DFT results

Compound	Space group	Theory	Result
CeF2I2O6	Pna2_1, orthorhombic	r2SCAN meta-GGA	2p orbital population per O atom (occupied states) 4.8; DOS-weighted average of E − E_VBM over occupied O 2p states -1.97 eV; 2p orbital population per F atom (occupied states) 5.4; DOS-weighted average of E − E_VBM over occupied F 2p states -2.76 eV
C17H14N2O	P-1, triclinic	r2SCAN+rVV10	2p orbital population per C atom (occupied states) 2.8; DOS-weighted average of E − E_VBM over occupied C 2p states -5.10 eV; 1s orbital population per H atom (occupied states) 0.7; DOS-weighted average of E − E_VBM over occupied H 1s states -5.76 eV; 2p orbital population per O atom (occupied states) 4.2; DOS-weighted average of E − E_VBM over occupied O 2p states -4.70 eV
Hg2IRb	Cmcm, orthorhombic	r2SCAN+rVV10	4p orbital population per Rb atom (occupied states) 6.0; DOS-weighted average of E − E_VBM over occupied Rb 4p states -10.44 eV; 5d orbital population per Hg atom (occupied states) 10; DOS-weighted average of E − E_VBM over occupied Hg 5d states -5.68 eV; 5p orbital population per I atom (occupied states) 5.7; DOS-weighted average of E − E_VBM over occupied I 5p states -1.46 eV
Br2H2HgSe	Cmc2_1, orthorhombic	r2SCAN+rVV10	4p orbital population per Br atom (occupied states) 5.6; DOS-weighted average of E − E_VBM over occupied Br 4p states -1.25 eV
Cu2O2Pb	C2/c, monoclinic	r2SCAN meta-GGA	2p orbital population per O atom (occupied states) 5.1; DOS-weighted average of E − E_VBM over occupied O 2p states -4.42 eV
Cs2F10H4Pt	P2_1/c, monoclinic	r2SCAN meta-GGA	2p orbital population per F atom (occupied states) 5.6; DOS-weighted average of E − E_VBM over occupied F 2p states -3.31 eV
AgZr3	Imm2, orthorhombic	r2SCAN meta-GGA	4d orbital population per Zr atom (occupied states) 3.1; occupied Zr 4d band centre relative to EF -1.36 eV; 4d orbital population per Ag atom (occupied states) 9.7; occupied Ag 4d band centre relative to EF -5.36 eV
Ce6O12Ta	R-3, rhombohedral	r2SCAN+U	5d orbital population per Ce atom (occupied states) 1.2; occupied Ce 5d band centre relative to EF -4.74 eV; 4f orbital population per Ce atom (occupied states) 1.0; occupied Ce 4f band centre relative to EF -0.81 eV; 5d orbital population per Ta atom (occupied states) 2.3; occupied Ta 5d band centre relative to EF -5.85 eV
BaNd2O5Pd	P4/mbm, tetragonal	r2SCAN meta-GGA	2p orbital population per O atom (occupied states) 5.0; DOS-weighted average of E − E_VBM over occupied O 2p states -2.37 eV
CdF6HgK2	P2_1/c, monoclinic	r2SCAN meta-GGA	3p orbital population per K atom (occupied states) 6.0; DOS-weighted average of E − E_VBM over occupied K 3p states -10.76 eV; 5d orbital population per Hg atom (occupied states) 9.9; DOS-weighted average of E − E_VBM over occupied Hg 5d states -3.94 eV; 4d orbital population per Cd atom (occupied states) 9.9; DOS-weighted average of E − E_VBM over occupied Cd 4d states -5.53 eV
GeSi3Zr4	Pm, monoclinic	r2SCAN meta-GGA	3p orbital population per Si atom (occupied states) 2.9; occupied Si 3p band centre relative to EF -3.70 eV
AuGaZr2	P4/mmm, tetragonal	r2SCAN meta-GGA	4d orbital population per Zr atom (occupied states) 3.2; occupied Zr 4d band centre relative to EF -1.98 eV; 5d orbital population per Au atom (occupied states) 9.5; occupied Au 5d band centre relative to EF -5.12 eV; 4s orbital population per Ga atom (occupied states) 1.1; occupied Ga 4s band centre relative to EF -6.77 eV
Ir9LaY2	R-3m, rhombohedral	r2SCAN meta-GGA	5d orbital population per Ir atom (occupied states) 7.9; occupied Ir 5d band centre relative to EF -3.06 eV
CaLa3Pd12	P4/mmm	r2SCAN meta-GGA	5d orbital population per La atom (occupied states) 2.2; occupied La 5d band centre relative to EF -2.95 eV; 4f orbital population per La atom (occupied states) 0.3; occupied La 4f band centre relative to EF -2.36 eV; 4d orbital population per Pd atom (occupied states) 9.4; occupied Pd 4d band centre relative to EF -2.51 eV
At4NaY	P2/m, monoclinic	r2SCAN+rVV10	4d orbital population per Y atom (occupied states) 1.8; DOS-weighted average of E − E_VBM over occupied Y 4d states -2.08 eV; 6p orbital population per At atom (occupied states) 5.4; DOS-weighted average of E − E_VBM over occupied At 6p states -1.49 eV
Ra2PaAmO6	Fm-3m	r2SCAN meta-GGA	6d orbital population per Pa atom (occupied states) 1.7; DOS-weighted average of E − E_VBM over occupied Pa 6d states -4.95 eV; 5f orbital population per Pa atom (occupied states) 1.6; DOS-weighted average of E − E_VBM over occupied Pa 5f states -3.77 eV; 6d orbital population per Am atom (occupied states) 1.2; DOS-weighted average of E − E_VBM over occupied Am 6d states -4.56 eV
Ni2MnTi3(PO4)6	R3	r2SCAN+U	3p orbital population per P atom (occupied states) 1.0; DOS-weighted average of E − E_VBM over occupied P 3p states -7.14 eV; 2p orbital population per O atom (occupied states) 5.0; DOS-weighted average of E − E_VBM over occupied O 2p states -4.93 eV
Ga3HfPt4Sr2	P-4m2, tetragonal	r2SCAN meta-GGA	5d orbital population per Hf atom (occupied states) 2.9; occupied Hf 5d band centre relative to EF -2.96 eV; 5d orbital population per Pt atom (occupied states) 9.0; occupied Pt 5d band centre relative to EF -3.76 eV; 4s orbital population per Ga atom (occupied states) 1.3; occupied Ga 4s band centre relative to EF -6.86 eV
C28H24N2O4S4	P-1, triclinic	r2SCAN+rVV10	2p orbital population per C atom (occupied states) 2.7; DOS-weighted average of E − E_VBM over occupied C 2p states -5.61 eV; 1s orbital population per H atom (occupied states) 0.7; DOS-weighted average of E − E_VBM over occupied H 1s states -5.82 eV; 2p orbital population per O atom (occupied states) 4.6; DOS-weighted average of E − E_VBM over occupied O 2p states -4.33 eV
Al7Zn3	C2/m, monoclinic	r2SCAN meta-GGA	3d orbital population per Zn atom (occupied states) 9.9; occupied Zn 3d band centre relative to EF -7.94 eV; 3p orbital population per Al atom (occupied states) 2.4; occupied Al 3p band centre relative to EF -4.53 eV
Au6InSb2Sr	Cmcm, orthorhombic	r2SCAN meta-GGA	5s orbital population per Sb atom (occupied states) 1.8; occupied Sb 5s band centre relative to EF -9.65 eV; 5p orbital population per Sb atom (occupied states) 3.7; occupied Sb 5p band centre relative to EF -3.37 eV
Ga5GeMg6	Cmmm, orthorhombic	r2SCAN meta-GGA	4s orbital population per Ga atom (occupied states) 1.5; occupied Ga 4s band centre relative to EF -6.04 eV; 4p orbital population per Ga atom (occupied states) 2.8; occupied Ga 4p band centre relative to EF -3.15 eV; 4s orbital population per Ge atom (occupied states) 1.7; occupied Ge 4s band centre relative to EF -8.26 eV
Au2CuMg2Sc2Zn	P-4m2, tetragonal	r2SCAN meta-GGA	3d orbital population per Sc atom (occupied states) 2.2; occupied Sc 3d band centre relative to EF -2.01 eV; 3d orbital population per Cu atom (occupied states) 9.8; occupied Cu 3d band centre relative to EF -3.00 eV; 5d orbital population per Au atom (occupied states) 9.7; occupied Au 5d band centre relative to EF -5.22 eV
C10H9BrO5	P-1, triclinic	r2SCAN+rVV10	2p orbital population per C atom (occupied states) 2.5; DOS-weighted average of E − E_VBM over occupied C 2p states -5.96 eV; 1s orbital population per H atom (occupied states) 0.6; DOS-weighted average of E − E_VBM over occupied H 1s states -5.83 eV; 2p orbital population per O atom (occupied states) 4.3; DOS-weighted average of E − E_VBM over occupied O 2p states -4.96 eV
ScSnY	P4/nmm, tetragonal	r2SCAN meta-GGA	4d orbital population per Y atom (occupied states) 2.0; occupied Y 4d band centre relative to EF -1.57 eV; 3d orbital population per Sc atom (occupied states) 1.8; occupied Sc 3d band centre relative to EF -1.19 eV; 5s orbital population per Sn atom (occupied states) 1.4; occupied Sn 5s band centre relative to EF -7.53 eV
Hf2Pt4Sb4Ti	I-42m, tetragonal	r2SCAN meta-GGA	5s orbital population per Sb atom (occupied states) 1.6; DOS-weighted average of E − E_VBM over occupied Sb 5s states -9.90 eV; 5p orbital population per Sb atom (occupied states) 3.6; DOS-weighted average of E − E_VBM over occupied Sb 5p states -3.43 eV
double perovskite Ba2MnWO6	Fm-3m	r2SCAN+U	5p orbital population per Ba atom (occupied states) 5.9; DOS-weighted average of E − E_VBM over occupied Ba 5p states -11.52 eV; 3d orbital population per Mn atom (occupied states) 5.2; DOS-weighted average of E − E_VBM over occupied Mn 3d states -2.10 eV; 5d orbital population per W atom (occupied states) 3.0; DOS-weighted average of E − E_VBM over occupied W 5d states -4.99 eV
HoAu2In	Fm-3m	r2SCAN meta-GGA	5d orbital population per Ho atom (occupied states) 2.3; occupied Ho 5d band centre relative to EF -3.06 eV; 5d orbital population per Au atom (occupied states) 9.6; occupied Au 5d band centre relative to EF -4.91 eV; 5s orbital population per In atom (occupied states) 1.2; occupied In 5s band centre relative to EF -6.00 eV
AlCoZr4	I422, tetragonal	r2SCAN meta-GGA	4d orbital population per Zr atom (occupied states) 3.1; occupied Zr 4d band centre relative to EF -1.29 eV; 3d orbital population per Co atom (occupied states) 7.8; occupied Co 3d band centre relative to EF -1.98 eV; 3p orbital population per Al atom (occupied states) 2.5; occupied Al 3p band centre relative to EF -2.08 eV
GaGeZr2	P2_1/m, monoclinic	r2SCAN meta-GGA	4d orbital population per Zr atom (occupied states) 3.1; occupied Zr 4d band centre relative to EF -1.89 eV; 4s orbital population per Ga atom (occupied states) 1.1; occupied Ga 4s band centre relative to EF -6.78 eV; 4p orbital population per Ga atom (occupied states) 2.3; occupied Ga 4p band centre relative to EF -2.75 eV
B2BaCuO5	C2, monoclinic	r2SCAN meta-GGA	2p orbital population per O atom (occupied states) 5.1; DOS-weighted average of E − E_VBM over occupied O 2p states -3.62 eV
Ge4Mn6ScSn2	P6/mmm, hexagonal	r2SCAN meta-GGA	5p orbital population per Sn atom (occupied states) 2.7; occupied Sn 5p band centre relative to EF -4.05 eV; 4s orbital population per Ge atom (occupied states) 1.5; occupied Ge 4s band centre relative to EF -8.94 eV; 4p orbital population per Ge atom (occupied states) 3.1; occupied Ge 4p band centre relative to EF -3.39 eV